Computed values

Ba2Ga4Al (P21/m) | r2SCAN meta-GGA | energy above the hull (EAH): 116 meV/atom | E_coh: 3.13 eV/atom | DOS at the Fermi level: 0.38 per eV per atom | bare electronic specific heat coefficient γ: 6.23 mJ/(mol K²) | mass density: 5.36 g/cm³